First-principles data

Cu4PdY5 (P4/mmm) by DFT-r2SCAN => E_hull 30 meV per atom, crystal binding energy relative to isolated atoms 4.38 eV atom⁻¹, DOS(EF) 0.61 per eV per atom, unrenormalised electronic heat capacity coefficient 14.3 mJ/(mol K²), crystal density 6.39 g/cm^3
Co2PtSn4 (R-3m) by DFT-r2SCAN => E_hull 88 meV per atom, crystal binding energy relative to isolated atoms 4.13 eV atom⁻¹, DOS(EF) 0.52 per eV per atom, unrenormalised electronic heat capacity coefficient 8.54 mJ/(mol K²), crystal density 9.91 g/cm^3, formation energy per atom including spin-orbit coupling -0.091 eV atom⁻¹
Fe3Ni4Al (I4/mmm) by DFT-r2SCAN => E_hull 39 meV per atom, crystal binding energy relative to isolated atoms 4.74 eV atom⁻¹, DOS(EF) 0.47 per eV per atom, unrenormalised electronic heat capacity coefficient 8.88 mJ/(mol K²), crystal density 7.82 g/cm^3
Ir3PdGe2 (P-6m2) by PBEsol+DMFT => electronic heat capacity coefficient 6.318 mJ/(mol K²)
Hf4Ti2In3N3 (C2/c) by DFT-r2SCAN => E_hull 13 meV per atom, crystal binding energy relative to isolated atoms 5.85 eV atom⁻¹, DOS(EF) 0.42 per eV per atom, unrenormalised electronic heat capacity coefficient 11.8 mJ/(mol K²), crystal density 10.37 g/cm^3, formation energy per atom including spin-orbit coupling -1.150 eV atom⁻¹
Y3CuAu3 (Imm2) by DFT-r2SCAN => E_hull 58 meV per atom, crystal binding energy relative to isolated atoms 4.56 eV atom⁻¹, DOS(EF) 0.61 per eV per atom, unrenormalised electronic heat capacity coefficient 10.01 mJ/(mol K²), crystal density 9.74 g/cm^3, formation energy per atom including spin-orbit coupling -0.802 eV atom⁻¹
Ti2Ni (I4/mcm) by PBEsol+DMFT => electronic heat capacity coefficient 11.319 mJ/(mol K²)
La2Rh3Cu (R-3m) by DFT-r2SCAN => E_hull 11 meV per atom, crystal binding energy relative to isolated atoms 5.31 eV atom⁻¹, DOS(EF) 0.53 per eV per atom, unrenormalised electronic heat capacity coefficient 7.44 mJ/(mol K²), crystal density 9.80 g/cm^3
PtDyAs (P63/mmc) by DFT-r2SCAN => S_vib(50 K) 21.3 J/(mol K), S_vib(100 K) 54.3 J/(mol K), S_vib(200 K) 99.0 J/(mol K), S_vib(298 K) 127.2 J/(mol K), S_vib(600 K) 178.5 J/(mol K), S_vib(1000 K) 216.6 J/(mol K)
Co2RuGa4 (I4/mmm) by DFT-r2SCAN => E_hull 84 meV per atom, crystal binding energy relative to isolated atoms 4.08 eV atom⁻¹, DOS(EF) 0.25 per eV per atom, unrenormalised electronic heat capacity coefficient 4.13 mJ/(mol K²), crystal density 8.63 g/cm^3
Ir5Mo3 (Amm2) by DFT-r2SCAN => E_hull 3 meV per atom, crystal binding energy relative to isolated atoms 6.92 eV atom⁻¹, DOS(EF) 0.62 per eV per atom, unrenormalised electronic heat capacity coefficient 11.60 mJ/(mol K²), crystal density 17.82 g/cm^3, formation energy per atom including spin-orbit coupling -0.353 eV atom⁻¹
CuTiZr, (110)-oriented slab, approx. thickness 9 Å, Li instead of the outermost Cu by PBEsol+DMFT => electronic heat capacity coefficient 13.092 mJ/(mol K²)